First-principles data

ordered Mg0.5Zn0.5RhGa (P-3m1) by GGA-PBEsol -> unit cell volume 85.23 Å³, number of atoms in the cell 6, volume per atom 14.21 Å³
La5Sn3P (P63/mcm) by r²SCAN -> unit cell volume (Z = 2) 581.9 Å³
La2SbS5 (Pbam) by r²SCAN -> unit cell volume (16 atoms) 368.2 Å³
Co3Si (Fm-3m) by r²SCAN -> unit cell volume 170.1 Å³, number of formula units Z 4
rock-salt GeS (Fm-3m) by GGA-PBE -> unit cell volume 160.5 Å³, number of formula units Z 4
NiZrSnO6 (P-1) by r2SCAN+U+rVV10 -> unit cell volume 846.0 Å³, number of formula units Z 8
Pt5AgCu3Al3 (P2/m) by MACE-MPA-0 (machine-learned potential) -> unit cell volume 171.3 Å³, number of atoms in the cell 12
Sn2SeTe (Pmm2) by GGA-PBEsol -> unit cell volume 116.0 Å³, number of formula units Z 1, volume per atom 29.01 Å³
TiVSi4 (Amm2) by PET-OMat-S (machine-learned potential) -> unit cell volume 164.8 Å³, number of formula units Z 2
Li2CdTiO4 (I-4) by MS-PBEl -> unit cell volume 201.5 Å³, number of atoms in the cell 16
MnAu5Sb (P4/mmm) by r²SCAN -> unit cell volume 136.6 Å³, number of atoms in the cell 7
ZnNiPuO6 (C2/c) by r2SCAN+U -> unit cell volume 404.3 Å³, number of atoms in the cell 36, volume per atom 11.23 Å³
Ti2MoCN2 (Imm2) by PET-MAD-S 1.6 (machine-learned potential) -> unit cell volume 118.5 Å³, number of formula units Z 2, volume per atom 9.876 Å³
RbMg4Sb3 (P4/mmm) by PET-OMAD-S+D3(BJ) (machine-learned potential) -> unit cell volume 225.0 Å³, number of formula units Z 1, volume per atom 28.13 Å³
MgCrN2 (P63/mmc) by PET-OMat-S (machine-learned potential) -> unit cell volume 68.98 Å³, number of formula units Z 2, volume per atom 8.623 Å³
Li6MgCl8 Suzuki phase by GGA-PBE -> unit cell volume (60 atoms) 1107 Å³, volume per atom 18.46 Å³
CoMnTe (F-43m) by GGA-PBE -> unit cell volume (12 atoms) 201.2 Å³
DyGa2 (P6/mmm) by r²SCAN -> unit cell volume 61.80 Å³, number of atoms in the cell 3
LuScFe6B4 (P6/mmm) by r²SCAN -> unit cell volume (Z = 1) 130.9 Å³, volume per atom 10.91 Å³
TiNbCoSi2 (I-4m2) by r²SCAN -> unit cell volume 152.5 Å³, number of atoms in the cell 10
TlGaAlP3 (Imm2) by MACE-MPA-0 (machine-learned potential) -> unit cell volume 274.5 Å³, number of atoms in the cell 12
germanium(II) selenide (Pmn21) by r2SCAN+D4 -> unit cell volume 95.12 Å³, number of formula units Z 2, volume per atom 23.78 Å³
K2CuSbBr6 (Fm-3m) by MACE-MPA-0 (machine-learned potential) -> unit cell volume 1321 Å³, number of formula units Z 4
HfInSeS (R3m) by r²SCAN -> unit cell volume (hexagonal axes) 299.5 Å³, number of formula units Z 3